Simulation summary

Q: What does DFT (r2SCAN) give for La6Al2SiS14 [P3] (remark: signs depend on the cell's orientation)?
A: The bare electronic contribution to r33 is 0.15 pm/V, the bare electronic contribution to r11 is -0.24 pm/V, the bare electronic contribution to r22 is -0.12 pm/V, the bare electronic contribution to r13 is -0.13 pm/V, the bare electronic contribution to r41 is 0.00 pm/V and the bare electronic contribution to r51 is -0.14 pm/V.

Task: estimate the DFT (r2SCAN) result for SmMg2H7 [P4_12_12] (remark: signs depend on the cell's orientation).
Answer: bare electronic contribution to r41 0.00 pm/V

Task: estimate the r²SCAN and r²SCAN+rVV10 result for RbCu2TaSe4 [Ama2] (remark: signs depend on the cell's orientation).
Answer: bare electronic contribution to r51 -1.30 pm/V, bare electronic contribution to r23 1.39 pm/V, bare electronic contribution to r42 1.15 pm/V, bare electronic contribution to r13 -1.48 pm/V and bare electronic contribution to r33 0.31 pm/V

Task: estimate the DFT (r2SCAN) result for LaZrF7 [P21] (remark: signs depend on the cell's orientation).
Answer: bare electronic contribution to r22 0.10 pm/V, bare electronic contribution to r32 -0.01 pm/V, bare electronic contribution to r52 -0.04 pm/V, bare electronic contribution to r43 -0.01 pm/V, bare electronic contribution to r61 -0.04 pm/V and bare electronic contribution to r63 -0.04 pm/V

Q: What does DFT (r2SCAN) give for LaY15O24 [C2] (remark: signs depend on the cell's orientation)?
A: The bare electronic contribution to r32 is 0.02 pm/V, the bare electronic contribution to r61 is -0.08 pm/V, the bare electronic contribution to r22 is 0.02 pm/V, the bare electronic contribution to r43 is 0.02 pm/V, the bare electronic contribution to r12 is -0.08 pm/V and the bare electronic contribution to r63 is 0.00 pm/V.

Q: What does DFT (r2SCAN) give for BaSnSi3O9 [P-6c2] (remark: signs depend on the cell's orientation)?
A: The bare electronic contribution to r22 is -0.31 pm/V.

Q: What does r²SCAN and r²SCAN+rVV10 give for SrCaMgP2 [Cmc2_1] (remark: signs depend on the cell's orientation)?
A: The bare electronic contribution to r23 is -0.64 pm/V, the bare electronic contribution to r33 is 0.91 pm/V, the bare electronic contribution to r42 is -0.63 pm/V, the bare electronic contribution to r13 is 0.42 pm/V and the bare electronic contribution to r51 is 0.43 pm/V.

Task: estimate the r²SCAN and r²SCAN+rVV10 result for Ag2GeSe2S [Cmc2_1] (remark: signs depend on the cell's orientation).
Answer: bare electronic contribution to r33 -4.60 pm/V, bare electronic contribution to r51 3.32 pm/V, bare electronic contribution to r23 3.83 pm/V, bare electronic contribution to r13 3.69 pm/V and bare electronic contribution to r42 3.45 pm/V